Calculated properties

According to HSE, the B vacancy neighboring Be on the B site (V(B)–Be(B)) in h-boron nitride (P6_3/mmc) (remark: Be_B–v_B can rearrange into a lower defect) has a (-/2-) defect level above the top of the valence band of 3.12 eV and a (-/2-) defect level below the bottom of the conduction band of 2.43 eV.